Simulation summary

- Ru2O5 in C2/m: PBEsol+DMFT electronic specific-heat coefficient γ 6.055 mJ/(mol K²)
- VBeH in Cmcm: r2SCAN meta-GGA E_hull 17 meV/atom, cohesive energy Ec 3.85 eV per atom, electronic density of states at the Fermi level N(EF) 0.11 per eV per atom, bare linear specific-heat coefficient γb 0.78 mJ/(mol K²), crystal density 4.45 g cm⁻³
- Ti8Se3 in C2/m: r2SCAN meta-GGA E_hull 0.0 meV/atom, cohesive energy Ec 4.86 eV per atom, electronic density of states at the Fermi level N(EF) 0.65 per eV per atom, bare linear specific-heat coefficient γb 16.8 mJ/(mol K²), crystal density 5.64 g cm⁻³
- SrMgRh in P4/nmm: r2SCAN meta-GGA E_hull 30 meV/atom, cohesive energy Ec 3.29 eV per atom, electronic density of states at the Fermi level N(EF) 0.60 per eV per atom, bare linear specific-heat coefficient γb 4.26 mJ/(mol K²), crystal density 4.97 g cm⁻³
- Hf2Ni2Rh4B in I4/mmm: r2SCAN, harmonic r2SCAN first phonon gap ω_top/ω_bottom (no gap = 1) 1.99, phonon zero-point energy computed with the r2SCAN functional 39.4 meV/atom, r²SCAN-calculated S_vib at 298 K 271.8 J/(mol K)
- SrPdIn4 in Cmcm: a learned potential, harmonic, at constant volume, without any electrons' part, on a structure that the potential relaxed and DFT didn't harmonic vibrational heat capacity at T = 298 K using a machine-learning force field (MLFF) 145.8 J/(mol K)
- IrPtGe2 in P21/m: r2SCAN meta-GGA E_hull 0.0 meV/atom, cohesive energy Ec 5.60 eV per atom, electronic density of states at the Fermi level N(EF) 0.14 per eV per atom, bare linear specific-heat coefficient γb 1.32 mJ/(mol K²), crystal density 13.86 g cm⁻³, DFT+SOC formation energy -0.425 eV per atom
- La2ZnAl3 in Fmmm: r2SCAN meta-GGA E_hull 37 meV/atom, cohesive energy Ec 3.83 eV per atom, electronic density of states at the Fermi level N(EF) 0.63 per eV per atom, bare linear specific-heat coefficient γb 8.88 mJ/(mol K²), crystal density 4.80 g cm⁻³
- NbW3Be8 in P3m1: r2SCAN meta-GGA E_hull 6 meV/atom, cohesive energy Ec 5.35 eV per atom, electronic density of states at the Fermi level N(EF) 0.27 per eV per atom, bare linear specific-heat coefficient γb 7.6 mJ/(mol K²), crystal density 9.28 g cm⁻³, DFT+SOC formation energy -0.287 eV per atom
- YCoGe2 in Cmcm: r2SCAN meta-GGA vibrational entropy S_vib at T = 50 K 12.4 J/(mol K), vibrational entropy S_vib at T = 100 K 44.0 J/(mol K), vibrational entropy S_vib at T = 200 K 97.2 J/(mol K), vibrational entropy S_vib at T = 298 K 133.2 J/(mol K), vibrational entropy S_vib at T = 600 K 200.4 J/(mol K), vibrational entropy S_vib at T = 1000 K 251.2 J/(mol K)
- VCo5Cu2 in I4/mmm: PBEsol+DMFT electronic specific-heat coefficient γ 53.888 mJ/(mol K²)
- AgV6O15 in Cm: r2SCAN+U E_hull 7 meV/atom, electronic density of states at the Fermi level N(EF) 0.11 per eV per atom, bare linear specific-heat coefficient γb 5.5 mJ/(mol K²), crystal density 4.17 g cm⁻³